Simulation summary

PBE predicts that WFeB (Pnma) has a magnetic moment of 0.00 μB per formula unit.

r²SCAN predicts that Ce2MgSi2 (P4/mbm) (remark: the magnetic order is undecided) has a magnetic moment of 2.02 μB per formula unit.

PBE predicts that GdTe (#225) has a magnetic moment of 0.00 μB per formula unit.

PBE+U predicts that NaZnVF6 (P42nm) (remark: another spin order may be lower) has a magnetic moment of 2.00 μB per formula unit.

r²SCANh predicts that AcTlSe2 (#194) has a magnetic moment of 0.00 μB per formula unit.

r²SCAN gives Nb3IrAl2 (P6/mmm) a magnetic moment of 0.00 μB per formula unit.

PBEsol gives CuRhCr2 (#123) a magnetic moment of 0.00 μB per formula unit.

PBE+U predicts that VCo2O5 (#36) has a magnetic moment of 0.14 μB per formula unit.

r²SCAN gives Mn2O5P (#15) a magnetic moment of 0.00 μB per formula unit.

r²SCAN+rVV10 predicts that V3Te4 (C2/m) (remark: the magnetic order is undecided) has a magnetic moment of 0.00 μB per formula unit.

r²SCAN+U+rVV10 gives KNiCl3 (Pnma) a magnetic moment of 0.00 μB per formula unit.

r²SCAN predicts that FeCuCa2O3S (#129) has a magnetic moment of 0.00 μB per formula unit.

r²SCAN+rVV10 gives UHg2Tl2I6 (#12) a magnetic moment of 0.00 μB per formula unit.

r²SCAN predicts that Sr6IrC2N7 (#18) has a magnetic moment of 0.00 μB per formula unit.

r²SCAN+rVV10 gives CdAs2 (#98) a magnetic moment of 0.00 μB per formula unit.

r²SCAN+rVV10 predicts that Rh3Ru3Cs2As5 (#44) has a magnetic moment of 0.00 μB per formula unit.

HSE06 predicts that PuBr3 (#176) (remark: another spin order may be lower) has a magnetic moment of 5.0 μB per formula unit.

SCAN predicts that Al5PdMn4 (#123) (remark: another spin order may be lower) has a magnetic moment of 9.75 μB per formula unit.

BEEF-vdW predicts that Co4Mn (#2) (remark: another spin order may be lower) has a magnetic moment of 9.48 μB per formula unit.

PBEsol gives Mn2Fe3VGe2N2 (#42) (remark: doubtful) a magnetic moment of 0.41 μB per formula unit.

r²SCAN predicts that InCdLiS2 (#160) has a magnetic moment of 0.00 μB per formula unit.

r²SCAN predicts that RuNb2O5 (P21/m) has a magnetic moment of 0.00 μB per formula unit.

r²SCAN predicts that OsRuLaSi2 (#67) has a magnetic moment of 0.00 μB per formula unit.

r²SCAN predicts that beta-RuP4 has a magnetic moment of 0.00 μB per formula unit.

r²SCAN predicts that Y3PdAu (R3) has a magnetic moment of 0.00 μB per formula unit.

r²SCAN+D4 predicts that BiCl3 (#2) has a magnetic moment of 0.00 μB per formula unit.

r²SCAN predicts that SnGaSbO6 (#65) has a magnetic moment of 0.00 μB per formula unit.

PBEsol predicts that PtRuCa2O6 (#12) (remark: other calculations of this phase find no net moment) has a magnetic moment of 1.50 μB per formula unit.

rev-vdW-DF2 predicts that GaNaGe3 (#62) has a magnetic moment of 0.00 μB per formula unit.

r²SCAN gives TaHfBa2O6 (#194) a magnetic moment of 0.00 μB per formula unit.

r²SCAN gives ZnLu2O4 (#227) a magnetic moment of 0.00 μB per formula unit.

HSE06 gives Ba2PdO3 (Immm) a magnetic moment of 0.00 μB per formula unit.